compound & symmetry & method & result \\
\hline
RbCuGe2 & P42/mmc & MACE-MPA-0 (machine-learned potential) & volume of the conventional unit cell 355.9 Å³; number of formula units Z 2 \\
PbCu$_2$O$_2$ & C2/c & PBE0 & volume of the conventional unit cell (20 atoms) 310.2 Å³ \\
B2 LuAu & - & DFT (r2SCAN) & volume of the conventional unit cell 43.16 Å³; number of formula units Z 1; volume per atom 21.58 Å³ \\
TiTaW & Imma & EAM (force field) & volume of the conventional unit cell 217.3 Å³; number of formula units Z 4 \\
Y$_7$ScZr$_8$N$_{16}$ & P-1 & DFT (r2SCAN) & volume of the conventional unit cell 415.4 Å³; number of atoms in the cell 32 \\
cubic spinel CdIn$_2$O$_4$ & - & DFT-PBEsol & volume of the conventional unit cell 775.6 Å³; number of atoms in the cell 56 \\
Li5V3O8 & F222 & r2SCAN+rVV10 & volume of the conventional unit cell (Z = 4) 530.6 Å³ \\
MnFePdNi$_9$ & P4mm & PET-OMat-S (machine-learned potential) & volume of the conventional unit cell 137.2 Å³; number of atoms in the cell 12; volume per atom 11.43 Å³ \\
Li$_2$Pb$_2$Te$_3$ & R-3m & r2SCAN+rVV10 & volume of the conventional unit cell (hexagonal axes) 620.1 Å³; number of formula units Z 3; volume per atom 29.53 Å³ \\
Pd8ZnIn2 & C2/m & DFT (r2SCAN) & volume of the conventional unit cell 344.3 Å³; number of atoms in the cell 22; volume per atom 15.65 Å³ \\
Pb$_2$HgO$_2$Cl$_2$ & C2/m & DFT-PBEsol & volume of the conventional unit cell (14 atoms) 302.0 Å³; volume per atom 21.57 Å³ \\
Ni$_7$Mg & Fm-3m & TM & volume of the conventional unit cell (Z = 4) 349.3 Å³ \\
SrCaF$_4$ & Pnma & DFT (r2SCAN) & volume of the conventional unit cell 330.7 Å³; number of formula units Z 4 \\
CaYTiPt2 & I-4m2 & DFT-PBEsol & volume of the conventional unit cell (Z = 2) 224.2 Å³ \\
MgZnTe$_2$ & P3m1 & PET-MAD-S 1.6 (machine-learned potential) & volume of the conventional unit cell 124.2 Å³; number of formula units Z 1 \\
Ru2Ir7C & P-3m1 & DFT (r2SCAN) & volume of the conventional unit cell (10 atoms) 132.6 Å³ \\
SrMg$_2$AgAu$_4$ & R-3m & DFT (r2SCAN) & volume of the conventional unit cell (hexagonal axes, 24 atoms) 512.6 Å³; volume per atom 21.36 Å³ \\
2H-SnS$_2$ & P-3m1 & DFT (LDA) & volume of the conventional unit cell 65.44 Å³; number of atoms in the cell 3 \\
La4Zn2N & C2/m & DFT (r2SCAN) & volume of the conventional unit cell 365.8 Å³; number of formula units Z 2 \\
LuYO3 & P63/mmc & DFT (r2SCAN) & volume of the conventional unit cell 146.3 Å³; number of atoms in the cell 10; volume per atom 14.63 Å³ \\
chalcopyrite BeSiAs$_2$ & - & r2SCAN+D4 & volume of the conventional unit cell 300.2 Å³; number of formula units Z 4; volume per atom 18.76 Å³ \\
Sb$_2$S$_2$Te & R3m & rVV10 & volume of the conventional unit cell (hexagonal axes, Z = 3) 417.3 Å³ \\
LiRhSe$_2$ & P-3m1 & DFT-PBEsol & volume of the conventional unit cell (4 atoms) 69.98 Å³ \\
MgTlInCl4 & Cm & DFT-PBEsol & volume of the conventional unit cell 362.3 Å³; number of formula units Z 2 \\
Nb$_3$AlC$_2$ & P6$_3$/mmc & DFT (r2SCAN) & volume of the conventional unit cell 161.3 Å³; number of formula units Z 2; volume per atom 13.44 Å³ \\
LaBO$_3$ & Pnma & hybrid DFT (HSE06) & volume of the conventional unit cell (Z = 4) 247.6 Å³; volume per atom 12.38 Å³ \\
ScHfCoZn & P4mm & MACE-MPA-0 (machine-learned potential) & volume of the conventional unit cell (4 atoms) 67.61 Å³ \\
NaCl-type MnN & - & DFT-PBE & volume of the conventional unit cell (8 atoms) 71.44 Å³ \\
Pb2(BF4)F3 & P31m & DFT (r2SCAN) & volume of the conventional unit cell (Z = 1) 150.8 Å³; volume per atom 15.08 Å³ \\
Pt$_3$NiSi$_4$ & Pm & DFT-PBEsol & volume of the conventional unit cell (8 atoms) 113.2 Å³; volume per atom 14.15 Å³ \\
Li$_8$MnO$_6$ & R-3 & PBE+U & volume of the conventional unit cell (hexagonal axes, Z = 3) 371.7 Å³ \\
RhPdZn2 & P4/mmm & DFT (r2SCAN) & volume of the conventional unit cell (Z = 1) 54.16 Å³ \\